| Formula | Space group | Case | Theory | Remark | Result |
|---|---|---|---|---|---|
| NaBaLaBr6 | P3 | - | PBEsol | - | formation energy -2.15 eV per atom |
| MgZrRhIr | F-43m | Mössbauer signal from 193Ir nuclei | r2SCAN | - | isomer shift at Ir nuclei with respect to a metallic Ir absorber 0.84 mm/s; Ir quadrupole splitting 0.00 mm/s |
| HfIrGa | Pnma | - | r2SCAN | - | minimum iridium–gallium bond distance d_min 2.52 Å; minimum hafnium–iridium bond distance d_min 2.64 Å |
| MgCdTe2 | Pmn21 | electrons | HSE06 + SOC | - | peak τ-scaled power factor σS²/τ at room temperature 1.6 ×10¹⁰ W/(m K² s); peak τ-scaled power factor σS²/τ at 600 K 4.3 ×10¹⁰ W/(m K² s); peak τ-scaled power factor σS²/τ at 900 K 11 ×10¹⁰ W/(m K² s) |
| RbKGeSeS2 | C2/m | - | r2SCAN+rVV10 shifted to the HSE06 gap | - | index of refraction for b-polarized light (589 nm) 1.97; n(589 nm) for E ⊥ bc 2.09; real part of the refractive index for E ∥ c at 589 nm 2.17 |
| SrZnSn(PO4)2 | P-1 | - | r2SCAN | without LO-TO splitting | highest Γ-point phonon frequency 1145 cm⁻¹ |
| SrScSi4N7 | P63mc | - | r2SCAN | - | valence-band hole effective mass within the ab plane 6.8 m₀; m_h* (∥ c) 0.77 m₀ |
| Sr2AuZn3 | Fmmm | - | r2SCAN | - | Re ε_r at 633 nm wavelength -11; imaginary permittivity ε″ at 633 nm 9.4 |
| V3CuN | Pm-3m | on the lattice of Co3CuN | SOGGA11 | - | lowest zone-centre optic mode frequency (negative when imaginary) 233.3 cm⁻¹ |
| SbB15Se16 | Cm | no spin | r2SCAN+D4 | - | computed E_gap 1.09 eV |
| NiAs-type ScTe (10-11) | - | - | r2SCAN | - | E_surf 0.79 J/m² |
| Y2Ni3In5 | Cmc21 | - | r2SCAN | - | net magnetization 0.00 Bohr magnetons per atom |
| Sc2Pd2Au | C2/c | - | r2SCAN | - | mean atomic volume 17.9 Å³ per atom |
| PrO(NO3) | Aem2 | - | r2SCAN+rVV10 shifted to the HSE06 gap | 4f levels left out | direct absorption onset at α = 1 μm⁻¹ 5.07 eV; computed absorption onset energy minus bandgap 0.39 eV; direct-transition absorption coefficient α(589 nm) 0.00 per μm; theoretical maximum power conversion efficiency of a 0.5 μm thick solar cell from direct absorption 0.0 % |
| CsScMo2O8 | P-3m1 | F substituting for O (FO), site 2d at 1/3 2/3 0.06 | r2SCAN with HSE06 band edges | further charges may be stable | trap level E_t − E_v (0/+1) 3.97 eV; donor ionization energy (0/+1) 1.23 eV |
| In2Ga7Sn | Cmmm | - | r2SCAN | - | density of states at the Fermi level with spin-orbit coupling 0.39 per eV per atom |
| Sc4TiVPd6 | C2/m | - | PET-OMat-S (machine-learned potential) | without LO-TO splitting | highest Γ-point phonon frequency 237 cm⁻¹ |
| SbAsP2 | R3m | - | r2SCAN+rVV10 | - | mean Bader atomic volume of antimony 27.6 Å^3; mean Bader atomic volume of arsenic 24.6 Å^3; mean Bader atomic volume of phosphorus 18.8 Å^3 |
| C32H20Br4N6NiS4 | P-1 | - | r2SCAN+rVV10 | - | mean Bader atomic volume of nickel 13.8 Å^3; mean Bader atomic volume of carbon 10.2 Å^3; mean Bader atomic volume of nitrogen 18.3 Å^3; mean Bader atomic volume of hydrogen 5.9 Å^3; mean Bader atomic volume of sulfur 25.9 Å^3; mean Bader atomic volume of bromine 35.2 Å^3 |
| MnPdO4 | C2/m | - | r2SCAN+D3(BJ) | - | largest atomic spin magnetic moment 2.924 Bohr magnetons |
| YScZnIn | P-43m | - | vdW-DF3-opt2 | doubtful: it includes the strain energy of another functional's geometry | formation energy -0.44 eV per atom |
| Ti2AlN | P63/mmc | -0.75% biaxial strain in the (11-20) plane | PBEsol | - | D(E) averaged from about 0.2 eV below to about 0.2 eV above E_F 0.456 states/eV per atom; E_strain 1.921 meV per atom; average in-plane stress (tensile positive) -2.815 GPa |
| BaHfN2 | P4/nmm | K on Ba's site, in the growth that favours it most | r2SCAN with HSE06 band edges | - | midgap formation energy 0.98 eV |
| Gd2(SO4)3 | R-3c | - | r2SCAN | - | computed smallest direct gap 4.81 eV |